DFT results

When Hg1 Ni2 Sc3 (#123) is calculated with SevenNet-l3i5 (machine-learned potential), the cell volume is 107.9 Å³, the number of atoms in the cell is 6 and the volume per atom is 17.98 Å³.
We ran GGA-PBEsol on Al4 Cu2 Ru1 (#166) and found that its cell volume (hexagonal axes) is 296.9 Å³ and its number of atoms in the cell is 21.
We ran PET-OMat-S (machine-learned potential) on Ag4 Al1 Ga7 (#38) and found that its cell volume is 481.4 Å³ and its number of formula units Z is 2.
We ran r²SCAN+rVV10 on Al1 B1 Sb2 (#38) and found that its cell volume (24 atoms) is 542.2 Å³.
We ran r²SCAN+rVV10 on Ge1 Mn1 O2 (#129) and found that its cell volume is 106.1 Å³ and its number of atoms in the cell is 8.
When Pt1 Ru1 Sc1 Zr1 (#216) is calculated with PET-OMat-S (machine-learned potential), the cell volume (16 atoms) is 283.8 Å³.
We ran HSE on Ge4 Mg1 O9 (#5) and found that its cell volume is 322.6 Å³, its number of atoms in the cell is 28 and its volume per atom is 11.52 Å³.
We ran r²SCAN on Ga4TeSeS2 (Fmm2) and found that its cell volume is 788.1 Å³ and its number of formula units Z is 4.
When Ca2 N2 Zn1 (#139) is calculated with r²SCAN+rVV10, the cell volume is 157.8 Å³ and the number of formula units Z is 2.
We ran r²SCAN on N2 O1 Zr6 (#162) and found that its cell volume is 143.8 Å³ and its number of formula units Z is 1.
We ran GGA-PBE on A15 W3Si (#223) and found that its cell volume is 120.8 Å³, its number of atoms in the cell is 8 and its volume per atom is 15.10 Å³.
When Al4 Ba2 Ga3 In1 Sr2 (#107) is calculated with PET-OMat-S (machine-learned potential), the cell volume is 675.4 Å³, the number of formula units Z is 2 and the volume per atom is 28.14 Å³.
We ran PBE+D3(BJ) on Cl4 Ti1 (#13) and found that its cell volume is 248.0 Å³, its number of formula units Z is 2 and its volume per atom is 24.80 Å³.
We ran PET-OMAD-S (machine-learned potential) on WMg6 (Fm-3m) and found that its cell volume is 598.4 Å³, its number of atoms in the cell is 28 and its volume per atom is 21.37 Å³.
When antiperovskite Nd3AlN is calculated with r²SCAN+rVV10, the cell volume (5 atoms) is 123.4 Å³ and the volume per atom is 24.68 Å³.
When Ba1 S3 Sn1 (#62) is calculated with PET-OMat-S (machine-learned potential), the cell volume (20 atoms) is 539.7 Å³.